Simulation summary

compound	space group	theory	unit-cell volume [Å³]	number of formula units Z
Al9 Pd2 Sc3	Immm	r2SCAN meta-GGA	481.0	2
Al2 As1 Ga1 In1 Sb3	Cm	BEEF-vdW	483.7	2